| Compound | Space group | System | Theory | Remark | Result | measured |
|---|---|---|---|---|---|---|
| CdTe | - | interstitial F (Fᵢ) diffusion, 1- charge state | r²SCAN | - | barrier to long-range migration in three dimensions 0.98 eV | - |
| LaIrSbO6 | P312 | - | PBEsol+U | - | static relative permittivity 15.6 | - |
| Hf₅ZrN₅ | C2/m, No. 12 | - | r²SCAN | metallic, and in good metals electrons carry most of the heat | electronic thermal conductivity κ_e at room temperature estimated using the Wiedemann-Franz law 20 W/mK; B/G ratio 1.74; v_l 5.89 km s⁻¹; shear-wave speed c_s 3.36 km s⁻¹; Debye sound velocity v_D 3.73 km s⁻¹; Debye characteristic temperature 477 K; amorphous limit of the lattice thermal conductivity 1.3 W/mK | - |
| GaSe | P-6m2, No. 187 | - | r²SCAN + SOC | - | hole-band spin splitting 0.00 meV; conduction-band spin splitting Δ_c 0.00 meV | - |
| Ti₃ZnC₂ MAX phase | - | - | r²SCAN | - | titanium 3d occupation number per atom 2.8; occupied Ti 3d band centre relative to E_F -2.45 eV; zinc 3d occupation number per atom 10; occupied Zn 3d band centre relative to E_F -6.79 eV; carbon 2p occupation number per atom 3.4; occupied C 2p band centre relative to E_F -3.27 eV | - |
| spinel Ni₂GeO₄ | - | - | PBEsol | without LO-TO splitting | top zone-centre optical mode 673 cm⁻¹ | - |
| TiRu₃ | P6₃/mmc, No. 194 | - | PBEsol | - | formation energy -0.20 eV atom⁻¹ | - |
| B1 ZrN | - | - | r²SCAN | - | percentage of the positive CTE contribution offset by negative-Grüneisen modes at room temperature (r2SCAN) 0.00 %; r2SCAN full-QHA average linear CTE at room temperature 6.9 ×10⁻⁶ K⁻¹ | linear thermal expansion coefficient 7.2 10⁻⁶/K (cubic, 293 to 1273 K) |
| PaHSeCl | R3m, No. 160 | - | r²SCAN+rVV10 | - | EFG V_zz (Cl) -0.51 ×10²¹ V/m²; asymmetry parameter of the electric field gradient at Cl 0.00; magnitude of C_Q(Cl) 1.00 MHz; highest zero-field quadrupole resonance frequency of the Cl nuclei 0.501 MHz | - |
| RbLiTiI₆ | P312, No. 149 | - | r²SCAN+rVV10 | - | formation energy -1.11 eV atom⁻¹ | - |
| BaLaCuS₃ | Pnma, No. 62 | - | r²SCAN+rVV10 | - | EFG V_zz (Ba) 2.02 ×10²¹ V/m²; asymmetry parameter of the electric field gradient at Ba 0.17; magnitude of C_Q(Ba) 11.5 MHz; highest zero-field quadrupole resonance frequency of the Ba nuclei 5.78 MHz; EFG V_zz (La) 6.45 ×10²¹ V/m²; asymmetry parameter of the electric field gradient at La 0.26 | - |
| NiIrF₆ | R-3, No. 148 | - | r²SCAN+U | - | valence band effective density of states N_v at room temperature 1.3e+21 cm^-3; ΔE to next VB (same spin) 0.00 eV; energy spacing ΔE between the α- and β-spin valence-band tops 0.17 eV | - |
| monoclinic ZrS₃(001)/rhombohedral Bi₂Te₂S(0001) heterostructure | - | - | r²SCAN+rVV10 with HSE06 band edges | - | band offset VBM(ZrS₃) − VBM(Bi₂Te₂S) -1.36 eV; band offset CBM(ZrS₃) − CBM(Bi₂Te₂S) 0.370 eV | - |
| substitutional S on the As site at the Pt(001)/GaAs(001) interface | - | 1.56×10¹⁴ per cm² | HSE06 | an idealized interface; the same calculation in r2SCAN failed its lab check on Si and Ge | electron barrier height 0.62 eV; hole Schottky barrier height 0.73 eV | - |
| Pm-3m PrCd(111) on P63/mmc Ti2AlN(0001) | - | - | r²SCAN+rVV10 | - | work of separation (WoS) 2.78 J/m2; shortest nearest-neighbor distance across the interface 2.76 Å; junction contact potential -1.08 eV | - |
| YScCu (1 1 0) | I4mm, No. 107 | 7.0 Å film | SOGGA | - | D(E) averaged from about 0.2 eV below to about 0.2 eV above E_F 1.561 states/eV per atom | - |
| La₂AgAu₂ | P4/mbm, No. 127 | - | r²SCAN | metallic, and in good metals electrons carry most of the heat | B/G ratio 3.99; v_l 3.08 km s⁻¹; shear-wave speed c_s 1.34 km s⁻¹; Debye sound velocity v_D 1.51 km s⁻¹; Debye characteristic temperature 151 K; amorphous limit of the lattice thermal conductivity 0.36 W/mK | - |
| P-3m1 HfS2(0001) on R-3m Ba3P2O8(0001) | - | - | r²SCAN+rVV10 with HSE06 band edges | - | band offset VBM(HfS₂) − VBM(Ba₃P₂O₈) -0.71 eV; band offset CBM(HfS₂) − CBM(Ba₃P₂O₈) -5.92 eV | - |
| Rb2GeBr2I2 | I4/mmm | +1% biaxial strain in the (001) plane | HSE06 | - | theoretical min. direct gap 1.831 eV; harmonic mean of the directional hole effective masses 0.228 m_0; energy difference ΔE with respect to the unstrained lattice 1.009 meV per atom; mean in-plane stress σ_∥ (positive = tensile) 0.384 GPa | - |
| Hf₃Ti₂GeB₈ | P-6m2, No. 187 | - | r²SCAN | - | line resistivity at 8 nm linewidth and 300 K (square cross-section, r2SCAN) 31.1 uOhm cm | - |
| NiBrF₂ | R-3m, No. 166 | - | r²SCAN+U+rVV10 | - | net magnetization 0.34 T; spin polarization of the density of states at the Fermi level 0.0 % | - |
| cubic Hf₃N₄ | - | Mn atom occupying a Hf lattice site, 4.17% Mn | PBEsol+DMFT | - | largest persistent d-electron local moment in the paramagnet 3.285 μ_B; maximum instantaneous local moment of a d shell 3.505 μ_B | - |
| Pb₂AlNbO₆ | Fm-3m, No. 225 | - | r²SCAN | - | formation energy -2.36 eV atom⁻¹ | - |
| ScAuZn | P-6m2, No. 187 | - | r²SCAN | - | resistivity–mean free path product along the worst axis 16.9 ×10⁻¹⁶ Ω m² | - |